Y3Mg3Rh2Ag in P-62m, no. 189
functional: r²SCAN
elastic constant (C11): 106 GPa
elastic constant (C12): 59.1 GPa
elastic constant (C13): 65.1 GPa
elastic constant (C33): 104 GPa
elastic constant (C44): 35.6 GPa

CsIn7S9 in Pmmn, no. 59, calculated at 600 K
functional: r2SCAN+rVV10
median speed (heat carriers along the best direction): 1.2 km/s
median lifetime (heat carriers along the best direction): 2.7 ps

CmSI in R-3m, no. 166
functional: r2SCAN+rVV10
largest spin moment within a sphere: 6.68 μB

SrMg6Al2 in P4/mmm, neutral Mg vacancy (site 2 of 3), 72-atom cell, from the pure elements
functional: PET-MAD-S 1.6 (machine-learned potential)
defect formation energy: 0.80 eV

HoMnO3 in Pnma, no. 62, calculated at 300 K
functional: r2SCAN+U
lattice thermal conductivity (a): 4.8 W/(m K)
lattice thermal conductivity (b): 5.9 W/(m K)
lattice thermal conductivity (c): 5.3 W/(m K)

Bi2CuO4 in P4/ncc, no. 130
functional: r2SCAN with the gap of HSE06, with independent particles
film's extinction coefficient k at 365 nm: 0.31
film's refractive index n at 365 nm: 2.57

Ag3BO3 in R-3c, Ni on Ag's site, in equilibrium with the phases into which the crystal would decompose
functional: r2SCAN with HSE06 band edges
formation energy with Fermi level in mid gap: 2.28 eV

YCu4Zn2 in I4/mmm, no. 139
functional: r2SCAN+SOC
remark: doubtful: it includes the strain energy of another functional's geometry
energy of formation: -0.24 eV/atom